| Formula | Symmetry | Theory | Result |
|---|---|---|---|
| Bi3GaO | Pm-3m | r²SCAN | volume of the unit cell 122.2 Å³; number of atoms in the cell 5 |
| NdCu3Fe4O12 | Im-3 | r2SCAN+U+rVV10 | volume of the conventional unit cell (Z = 2) 402.4 Å³; volume per atom 10.06 Å³ |
| TaV2Co5 | I4/mmm | r²SCAN | cell volume (16 atoms) 197.0 Å³; volume per atom 12.31 Å³ |
| Mn2(CN2)S | P-6m2 | r²SCAN | conventional cell volume 80.40 Å³; number of atoms in the cell 6; volume per atom 13.40 Å³ |
| alpha-cristobalite SiO2 | P41212 | non-SCC DFTB (tight binding) | cell volume V 162.3 Å³; number of formula units Z 4; volume per atom 13.52 Å³ |
| Rh8AgAu | P2/m | r²SCAN | unit cell volume (Z = 1) 144.0 Å³ |
| ordered Hf0.5Zr0.25Ti0.25O2 | C222 | PBEsol | volume of the unit cell 320.0 Å³; number of atoms in the cell 24 |
| NaAg3HfS4 | P-42m | PBEsol | unit cell volume 213.4 Å³; number of atoms in the cell 9; volume per atom 23.71 Å³ |
| Cu3CdO4 | R-3m | PBEsol | cell volume V (hexagonal axes, 48 atoms) 481.8 Å³; volume per atom 10.04 Å³ |
| Mg3ZnO4 | Cmmm | optB88-vdW | unit-cell volume 155.9 Å³; number of formula units Z 2 |
| MgCdTe2 | P-4m2 | r²SCAN | cell volume 137.8 Å³; number of formula units Z 1 |
| CaZn3SeTeS2 | Pmm2 | LDA | unit cell volume (Z = 1) 189.2 Å³; volume per atom 23.65 Å³ |
| Na3HTe | P63/mmc | r2SCAN+rVV10 | cell volume V (Z = 2) 208.4 Å³; volume per atom 20.84 Å³ |
| zinc aluminum telluride (ZnAl2Te4) | Pc | r²SCAN | unit-cell volume (14 atoms) 437.4 Å³ |
| Sc4PdPt2Ga | R-3m | HSE12s | unit cell volume (hexagonal axes, 24 atoms) 434.5 Å³ |
| BiNi4O8 | R-3 | r2SCAN+U | cell volume V (hexagonal axes, Z = 3) 445.0 Å³ |
| SnSiC2 | P-4m2 | PBEsol+D3(BJ) | cell volume 51.40 Å³; number of atoms in the cell 4 |
| LaZnGa2AlP4O | R3m | HSE06 | conventional cell volume (hexagonal axes, 30 atoms) 597.0 Å³; volume per atom 19.90 Å³ |
| CrMoB2 | Amm2 | mBEEF | unit cell volume 73.55 Å³; number of atoms in the cell 8 |
| palladium monoselenide (PdSe) | P63mc | rVV10 | conventional cell volume 92.38 Å³; number of formula units Z 2; volume per atom 23.10 Å³ |
| Zr4N2TeSe | P-6m2 | MACE-MPA-0 (machine-learned potential) | cell volume 136.8 Å³; number of formula units Z 1; volume per atom 17.10 Å³ |
| Mg2PdO4 | Cmmm | HSE06 | volume of the unit cell (14 atoms) 150.9 Å³ |
| In4P2NSb | R3m | LDA | unit cell volume (hexagonal axes, Z = 3) 582.1 Å³; volume per atom 24.25 Å³ |
| Ta3Ir4Cu | Pmmm | PBEsol | unit cell volume (8 atoms) 119.7 Å³ |
| LaCoBr | P-3m1 | r²SCAN | volume of the unit cell 166.6 Å³; number of formula units Z 2 |
| titanium(II) selenide (TiSe) | R-3m | r²SCAN | unit cell volume (hexagonal axes) 932.0 Å³; number of atoms in the cell 54; volume per atom 17.26 Å³ |
| Ag2CuAl | P3m1 | PET-OMat-S (machine-learned potential) | unit cell volume (Z = 1) 63.19 Å³; volume per atom 15.80 Å³ |
| SnCd6Se5Te2 | R3m | PET-MAD-S 1.6 (machine-learned potential) | cell volume (hexagonal axes) 1327 Å³; number of formula units Z 3 |
| SrYIr4C4 | F222 | PBEsol | volume of the conventional unit cell (40 atoms) 560.1 Å³ |
| ScTiNi | Pnma | OFR2 | unit cell volume (12 atoms) 197.9 Å³; volume per atom 16.49 Å³ |
| CePt | Cmcm | PET-OMATPES (a learned potential that was trained on r2SCAN), at its own relaxed structure and not DFT's | unit-cell volume (Z = 4) 193.0 Å³; volume per atom 24.13 Å³ |
| LiLa2OsO6 | P21/c | r²SCAN | unit-cell volume 248.6 Å³; number of atoms in the cell 20 |